crystal & space group & theory & result \\
\hline
NH4MnAs3S6 & R3 & r2SCAN shifted to the HSE06 gap & index of refraction at 589 nm for light polarized perpendicular to the c-axis 2.72; refractive index n$_c$ at 589 nm 2.48 \\
KRhBr$_4$ & C2/c & r2SCAN+rVV10 shifted to the HSE06 gap & index of refraction at 589 nm approximately perpendicular to the bc-plane 2.13; refractive index at 589 nm for light polarized along b 2.20; refractive index (589 nm, 7° from c) 2.29 \\
RbLiInBr3 & P21/m & r2SCAN+rVV10 shifted to the HSE06 gap & refractive index for 589 nm light polarised at an angle of 21° to the a-axis 1.85; refractive index at 589 nm for light polarized along b 1.89; refractive index (589 nm, 24° from c) 1.90 \\
MgGeSe$_3$ & P2$_1$/m & r2SCAN+rVV10 shifted to the HSE06 gap & refractive index at 589 nm for light polarized along b 2.59; refractive index (589 nm, 44° from c) 2.83; refractive index for 589 nm light polarised at an angle of 35° to the a-axis 3.13 \\